Simulation summary

| Compound | Symmetry | Theory | Valence-band separation Ev1 − Ev2 [eV] |
|---|---|---|---|
| Al1 Cl6 I1 | P21 | r2SCAN+rVV10 | 0.00 |
| Cs2 Hg1 S4 Ti1 | Fddd | r2SCAN+rVV10 | 0.00 |
| Sr6N3HI2 | P-3m1 | r2SCAN+rVV10 | 0.00 |
| ordered In0.75Al0.25Sb | I-42m | r2SCAN+rVV10 | 0.00 |
| K2 Sc1 Tb1 Te4 | P2/m | r2SCAN+rVV10 | 0.00 |
| SrCaMgBi2 | Cmc21 | r2SCAN+rVV10 | 0.29 |
| Bi2 Sb1 Te6 Tl3 | C2/m | r2SCAN+rVV10 | 0.75 |
| Br5 Cd1 H1 K2 | Cmc21 | r2SCAN+rVV10 | 0.00 |